Simulation summary

| formula | space group | case | functional | remark | result |
|---|---|---|---|---|---|
| orthorhombic RuB2 | - | [001]–[100] shear strain: +2.25% | r2SCAN | - | lowest optical phonon frequency at Γ (imaginary shown as negative) 141.2 cm⁻¹ |
| Nb2Hf3Sb3 | I4cm, No. 108 | - | r2SCAN | - | incompressibility 127 GPa |
| Ti2ScYGe2 | P4mm, No. 99 | - | r2SCAN | - | NN Ti–Ge separation 2.73 Å; NN Sc–Ge separation 2.89 Å; NN Y–Ge separation 2.93 Å |
| Ta4SiP | P4/mcc | - | r2SCAN | - | mean Bader atomic volume of tantalum 15.6 Å³; mean Bader atomic volume of silicon 16.1 Å³; mean Bader atomic volume of phosphorus 15.8 Å³ |
| t-ZrO2 | - | Zr-site Ru (Ru_{Zr}) | HSE06 | further charges may be stable | emission linewidth at room temperature for electron capture by the 0 charge state 0.75 eV |
| In2Mg15Sr2 | R-3m, No. 166 | - | r2SCAN | - | formation energy from the elements -0.11 eV/atom |
| ordered Hf0.875Zr0.125O2 | P-1, No. 2 | Hf-site Fe (Fe_{Hf}), 2i Wyckoff site with reduced coordinates (0.33, 0.59, 0.47) | r2SCAN with HSE06 band edges | further charges may be stable | zero-phonon line (ZPL) for hole capture at q = -2 3.65 eV; lattice relaxation energy for hole capture by the -2 charge state 0.82 eV; mean phonon energy E_ph for capture of a hole by the -2 charge state 71 meV; S (Huang–Rhys, lower bound) for h⁺ capture at q = -2 11.5; classical hole capture barrier (q = -2) 2.45 eV; PL peak position for radiative hole capture by the -2 charge state 2.83 eV |
| Pd6Zn5Sb | Cmmm | 121Sb Mössbauer spectrum | r2SCAN | - | isomeric shift of Sb referred to InSb 1.51 mm/s; Sb quadrupole interaction eQV_zz 1.62 mm/s; principal EFG component V_zz at the Sb site -3.71 ×10²¹ V/m²; Sb-site field-gradient asymmetry parameter 0.77 |
| Hf2GaGe | P21/m | - | r2SCAN | - | CIE L* 74; a* coordinate in CIELAB color space 1; color parameter b* 1; CIELAB chroma C* 1 |
| Cu5PtPd6 | Cmmm, No. 65 | - | r2SCAN | - | number of electrons in occupied 4d states per Pd atom 9.4; occupied Pd 4d band centre relative to E_F -2.65 eV; number of electrons in occupied 5d states per Pt atom 9.1; occupied Pt 5d band centre relative to E_F -2.97 eV; number of electrons in occupied 3d states per Cu atom 9.8; occupied Cu 3d band centre relative to E_F -2.17 eV |
| gamma-WBi2O6 | - | calculated at 300 K | r2SCAN | - | size of cubic forces relative to harmonic forces in per cent for classical thermal motion 14; percent of heat-carrying phonon scattering due to four-phonon processes 12; tunnelling contribution as a percentage of thermal conductivity 29 |
| Ta2Mg3N4 | Cm, No. 8 | - | r2SCAN | - | theoretical density 7.87 g cm⁻³; ΔE vs. competing phases 47 meV atom⁻¹; DOS at the Fermi level 0.15 per eV per atom |
| ReWAlO8 | P3m1, No. 156 | - | r2SCAN+rVV10 | - | DOS effective mass m_d* of the conduction band 13 m_e; N_c at room temperature 1.2e+21 cm⁻³; splitting between the lowest and second-lowest conduction bands 0.00 eV; hole effective mass 5.1 m_e; m_dh* 14 m_e; hole effective density of states (Nv) at room temperature 1.4e+21 cm⁻³ |
| ZrScCa2As4 | P2/m, No. 10 | - | r2SCAN | - | real relative permittivity (n² − k²) at 633 nm 4.0; ε_2 at 633 nm 11 |
| Zr5O2 | C2/c | - | r2SCAN | - | unscreened Drude plasma frequency ħω_p 2.00 eV; lowest unscreened intraband plasma energy over electric-field directions 1.72 eV; lowest plasmon energy 15.04 eV; absorptance averaged over the solar spectrum in the opaque limit 46 %; T_lum (film thickness 10 nm) 23 %; hyperbolic spectral bandwidth Δ(ħω) 0.00 eV |
| Zn2Al | I4/mmm | - | HSE06 | - | average volume per atom 16.3 Å³ per atom |